Crystal & Space group & Theory & Result \\
\hline
trigonal RbPtO6I & P312 & r2SCAN+D3(BJ) & unit cell volume 147.1 Å³; number of formula units Z 1; volume per atom 16.35 Å³ \\
rhombohedral Al2TeSe & R3m & PBE+D3(BJ) & unit cell volume (hexagonal axes) 329.3 Å³; number of formula units Z 3 \\
RbYS4 & P4/nbm & r²SCAN & unit cell volume 292.6 Å³; number of atoms in the cell 12; volume per atom 24.38 Å³ \\
tetragonal AlNbCo6 & P4/mmm & DFT-LDA & unit cell volume (Z = 1) 86.54 Å³ \\